First-principles data

With DFT (r2SCAN), we obtain for RbLiZn2Te3 (Ama2) a total magnetic moment of 0.00 μB/formula unit.
Calculations on Ag2FeSc8 (C2/m, no. 12) with DFT (r2SCAN) yield a magnetic moment of 0.00 μB per formula unit.
With r²SCAN+U, we obtain for V7Nb7SnSiO32 (P1, no. 1) (remark: the magnetic order is undecided) a net moment of 0.00 μB/formula unit.
Calculations on SnTl6Br8 (Fm-3m, no. 225) with r²SCAN+rVV10 yield a magnetic moment per formula unit of 0.00 μB.